r2SCAN gives Mo7N6 (#166) a unit-cell volume (hexagonal axes, Z = 3) of 407.5 Å³.
r2SCAN predicts that Nb3S4 (#12) has a unit-cell volume of 252.1 Å³ and a number of formula units Z of 2.
LAK gives Sc2AsO (R-3m) a unit-cell volume (hexagonal axes) of 191.2 Å³ and a number of formula units Z of 3.
r2SCAN predicts that ScPt2In2 (#59) has a unit-cell volume of 201.6 Å³ and a number of formula units Z of 2.
r2SCAN+rVV10 gives MoNi3As3 (#8) a unit-cell volume of 1940 Å³ and a number of formula units Z of 20.
r2SCAN+rVV10 predicts that Hg2NbCl7 (#119) has a unit-cell volume of 529.0 Å³ and a number of formula units Z of 2.
r2SCAN+rVV10 predicts that Ca2Ta2O7 (#227) has a unit-cell volume (88 atoms) of 1126 Å³.
r2SCAN+rVV10 predicts that K2AgInSb2 (#72) has a unit-cell volume of 743.0 Å³ and a number of formula units Z of 4.
r2SCAN+rVV10 gives RhIrTe4 (#10) a unit-cell volume (6 atoms) of 145.1 Å³ and a volume per atom of 24.19 Å³.
vdW-DF2 predicts that bcc Mo has a unit-cell volume (2 atoms) of 33.60 Å³ and a volume per atom of 16.80 Å³.
PET-MAD-S 1.6 (machine-learned potential) predicts that W2BSi (#187) has a unit-cell volume (4 atoms) of 52.09 Å³ and a volume per atom of 13.02 Å³.
MACE-MPA-0 (machine-learned potential) predicts that double perovskite Ca2CrSbO6 has a unit-cell volume of 239.2 Å³ and a number of formula units Z of 2.
r2SCAN+D3(BJ)-ATM gives ordered Sn0.6Ge0.4 (#160) a unit-cell volume (hexagonal axes, 30 atoms) of 894.1 Å³ and a volume per atom of 29.80 Å³.
PBEsol predicts that Mg2LaSi2 (#123) has a unit-cell volume of 105.6 Å³, a number of formula units Z of 1 and a volume per atom of 21.12 Å³.
r2SCAN gives BaIr2Ni (#160) a unit-cell volume (hexagonal axes, Z = 3) of 270.7 Å³ and a volume per atom of 22.56 Å³.
PBEsol gives HfVN2 (#123) a unit-cell volume of 40.56 Å³ and a number of formula units Z of 1.
r2SCAN gives CaSc2S3 (#164) a unit-cell volume of 115.3 Å³ and a number of atoms in the cell of 6.
PET-OMat-S (machine-learned potential) predicts that BiAs (#160) has a unit-cell volume (hexagonal axes, 6 atoms) of 173.3 Å³.
PBE predicts that defect chalcopyrite CdIn2Se4 has a unit-cell volume (14 atoms) of 422.0 Å³ and a volume per atom of 30.14 Å³.
MACE-MPA-0+D3(BJ) (machine-learned potential) predicts that Bi4TeS3Se2 (#10) has a unit-cell volume of 280.1 Å³ and a number of formula units Z of 1.
MACE-MPA-0 (machine-learned potential) gives L21 MgNi2Sn a unit-cell volume (16 atoms) of 234.4 Å³.
r2SCAN predicts that ScO2 (#2) has a unit-cell volume of 98.50 Å³, a number of atoms in the cell of 9 and a volume per atom of 10.94 Å³.
LDA predicts that SnSb2Se2Te2 (#160) has a unit-cell volume (hexagonal axes) of 597.1 Å³ and a number of formula units Z of 3.
r2SCAN gives K2BiH (#63) a unit-cell volume (Z = 4) of 619.2 Å³.